Formula & Symmetry & System & Method & Remark & Result \\
\hline
RbNaS & P4/nmm & V_Rb & r2SCAN+rVV10 with HSE06 band edges & further charges may be stable & FWHM at 300 K of the luminescence from electron capture by a centre of charge 0 0.41 eV \\
InGa4I5 & Immm & - & r2SCAN+rVV10 shifted to the HSE06 gap & - & RI at 589 nm (along a) 3.35; index of refraction along b at a wavelength of 589 nm 3.34; index of refraction for c-polarized light (589 nm) 3.38 \\
BaSr4O5 & C2/m & V_Sr×, under Sr-rich conditions, 4i site with fractional coordinates 0.2, 0, 0.8 & r2SCAN & - & unrelaxed E_form 9.19 eV; variation of the total magnetic moment 2 Bohr magnetons \\
RbNa2H3 & Immm & -0.75% [001] uniaxial strain & r2SCAN & - & lowest q = 0 optical phonon frequency ν_opt (minus sign if imaginary) 76.47 cm^-1 \\